DFT results

Y$_{4}$AgGa$_{12}$ (Im$\bar{3}$m, no. 229) / DFT (r2SCAN) / first-neighbor distance r(Ag–Ga): 2.65 Å / shortest Ga–Ga distance: 2.73 Å / first-neighbor distance r(Y–Ga): 3.06 Å